{"formula": "niobium cobalt germanide Nb2Co3Ge", "sg": "P6_3/mmc", "xc": "DFT (r2SCAN)", "volume of the conventional unit cell (12 atoms) [Å³]": 163.9}
{"formula": "hexagonal Dy(OH)3", "sg": "P63/m", "xc": "r2SCANh", "volume of the conventional unit cell (Z = 2) [Å³]": 119.0}
{"formula": "lead telluride PbTe", "sg": "P6_3/mmc", "xc": "DFT (PBE)", "volume of the conventional unit cell (4 atoms) [Å³]": 144.0, "volume per atom [Å³]": 36.01}
{"formula": "PbSi4CGe4", "sg": "R3m", "xc": "GFN1-xTB (tight binding)", "volume of the conventional unit cell (hexagonal axes) [Å³]": 651.1, "number of formula units Z": 3}
{"formula": "silver oxide AgO", "sg": "P4_2/mmc", "xc": "DFT (r2SCAN)", "volume of the conventional unit cell [Å³]": 58.08, "number of atoms in the cell": 4}
{"formula": "intermetallic MgCoNi", "sg": "Amm2", "xc": "DFT (r2SCAN)", "volume of the conventional unit cell (Z = 8) [Å³]": 312.5, "volume per atom [Å³]": 13.02}
{"formula": "BaNi2Ge2O7", "sg": "I4/mmm", "xc": "SevenNet-0 (machine-learned potential)", "remark": "not the ground state", "volume of the conventional unit cell [Å³]": 271.3, "number of formula units Z": 2, "volume per atom [Å³]": 11.31}
{"formula": "MgInI2Cl", "sg": "P4/mmm", "xc": "WC", "volume of the conventional unit cell [Å³]": 158.5, "number of atoms in the cell": 5}
{"formula": "delafossite CuInO2", "sg": "R-3m", "xc": "DFT (r2SCAN)", "volume of the conventional unit cell (hexagonal axes, Z = 3) [Å³]": 164.0}
{"formula": "vanadium oxide VO2", "sg": "Pca2_1", "xc": "r2SCAN+U", "volume of the conventional unit cell (Z = 4) [Å³]": 117.4}
{"formula": "strontium hafnium sulfide Sr2Hf3S8", "sg": "C2/m", "xc": "DFT (PBEsol)", "volume of the conventional unit cell (26 atoms) [Å³]": 644.2}
{"formula": "zincblende BAs", "xc": "AM05", "volume of the conventional unit cell [Å³]": 108.9, "number of atoms in the cell": 8, "volume per atom [Å³]": 13.61}